Computed values

When InPdPt [C2/m, no. 12] is calculated with r2SCAN+SOC, the volume of the conventional unit cell (Z = 4) is 198.9 Å³. When GeTe$_{2}$ [I4/mcm, no. 140] is calculated with r2SCAN-L, the volume of the conventional unit cell is 344.3 Å³ and the number of atoms in the cell is 12.